Computed values

Within r2SCAN+U, Li2PaPuCl8 (P-1) is found to have a Li–Cl nearest-neighbor distance of 2.34 Å, a Pa–Cl nearest-neighbor distance of 2.65 Å and a Pu–Cl nearest-neighbor distance of 2.79 Å. Within DFT (r2SCAN), CS₂Y₄ (Cmmm) is found to have an Y–C nearest-neighbor distance of 2.48 Å and an Y–S nearest-neighbor distance of 2.72 Å. IrMnTiZr (F4̄3m) was studied in DFT (r2SCAN), where its Ti–Mn nearest-neighbor distance equals 2.72 Å, its Zr–Ir nearest-neighbor distance equals 2.72 Å and its Zr–Mn nearest-neighbor distance equals 2.72 Å. Ta3MoSeS7 (R3m) was studied in r2SCAN+rVV10, where its Mo–S nearest-neighbor distance equals 2.42 Å, its Ta–S nearest-neighbor distance equals 2.46 Å and its Mo–Se nearest-neighbor distance equals 2.54 Å. Br₆RbTiTl₂ (P1̄) was studied in r2SCAN+U+rVV10, where its Ti–Br nearest-neighbor distance equals 2.59 Å, its Tl–Br nearest-neighbor distance equals 3.29 Å and its Rb–Br nearest-neighbor distance equals 3.30 Å. C₁₂H₁₄Cl₄N₄O₂Pt (P1̄) was studied in r2SCAN+rVV10, where its N–H nearest-neighbor distance equals 1.01 Å, its C–H nearest-neighbor distance equals 1.08 Å, its C–O nearest-neighbor distance equals 1.24 Å, its nearest-neighbour C–C distance equals 1.38 Å and its Pt–Cl nearest-neighbor distance equals 2.31 Å. Gd₂S₂Te (P3̄m1) was studied in r2SCAN+rVV10, where its Gd–S nearest-neighbor distance equals 2.71 Å and its Gd–Te nearest-neighbor distance equals 3.31 Å. Within DFT (r2SCAN), O₈P₂PbRu (C2/m) is found to have a P–O nearest-neighbor distance of 1.51 Å, a Ru–O nearest-neighbor distance of 1.94 Å and a Pb–O nearest-neighbor distance of 2.60 Å. Mg6InAl (P4/mmm) was studied in DFT (r2SCAN), where its Mg–Al nearest-neighbor distance equals 3.07 Å, its nearest-neighbour Mg–Mg distance equals 3.07 Å and its Mg–In nearest-neighbor distance equals 3.12 Å. As₂NiPdSr (I4/mmm) was studied in DFT (r2SCAN), where its Ni–As nearest-neighbor distance equals 2.38 Å, its Pd–As nearest-neighbor distance equals 2.62 Å and its Sr–As nearest-neighbor distance equals 3.21 Å. Within DFT (r2SCAN), Mg8In (I4/mmm) is found to have a nearest-neighbour Mg–Mg distance of 3.14 Å and a Mg–In nearest-neighbor distance of 3.15 Å. Within DFT (r2SCAN), Au₂TiZn (P4/mmm) is found to have an Au–Zn nearest-neighbor distance of 2.73 Å and a Ti–Au nearest-neighbor distance of 2.83 Å. Ag₂PdSc₈ (C2/m) was studied in DFT (r2SCAN), where its Sc–Ag nearest-neighbor distance equals 2.70 Å and its Sc–Pd nearest-neighbor distance equals 2.72 Å. Within r2SCAN+rVV10, Br₆LiPdRb₂ (R3̄m) is found to have a Pd–Br nearest-neighbor distance of 2.55 Å, a Li–Br nearest-neighbor distance of 2.62 Å and a Rb–Br nearest-neighbor distance of 3.60 Å. Within DFT (r2SCAN), RbNdP4O12 (P21/c) is found to have a P–O nearest-neighbor distance of 1.48 Å, a Nd–O nearest-neighbor distance of 2.38 Å and a Rb–O nearest-neighbor distance of 2.90 Å. AlAu₄Cu₂Sb (R3̄m) was studied in DFT (r2SCAN), where its Au–Al nearest-neighbor distance equals 2.67 Å, its Cu–Au nearest-neighbor distance equals 2.67 Å and its Au–Sb nearest-neighbor distance equals 2.93 Å. Ba8AuSb5 (I-4) was studied in r2SCAN+rVV10, where its Ba–Sb nearest-neighbor distance equals 3.43 Å and its Ba–Au nearest-neighbor distance equals 3.55 Å. Within DFT (r2SCAN), AgAl₂ (P3̄m1) is found to have an Ag–Al nearest-neighbor distance of 2.76 Å. MgTi₃Zn₆ (P2₁/m) was studied in DFT (r2SCAN), where its nearest-neighbour Zn–Zn distance equals 2.63 Å, its Ti–Zn nearest-neighbor distance equals 2.70 Å and its Mg–Zn nearest-neighbor distance equals 2.71 Å. Within r2SCAN+rVV10, Y4SiAsTe2 (P2/m) is found to have an Y–Si nearest-neighbor distance of 2.85 Å, an Y–As nearest-neighbor distance of 2.89 Å and an Y–Te nearest-neighbor distance of 3.11 Å. ordered Ag₂Te₀.₅S₂.₅ (I4/m) was studied in DFT (r2SCAN), where its Ag–S nearest-neighbor distance equals 2.62 Å and its Te–S nearest-neighbor distance equals 2.62 Å. Fr₂I₆W (Fm3̄m) was studied in r2SCAN+U+rVV10, where its W–I nearest-neighbor distance equals 2.78 Å and its Fr–I nearest-neighbor distance equals 4.08 Å. Ti5Ir4Pt (P4/mmm) was studied in DFT (r2SCAN), where its Ti–Ir nearest-neighbor distance equals 2.67 Å and its Ti–Pt nearest-neighbor distance equals 2.80 Å. Within DFT (r2SCAN), InSSc₂ (R3̄m) is found to have a Sc–S nearest-neighbor distance of 2.55 Å and a Sc–In nearest-neighbor distance of 3.08 Å.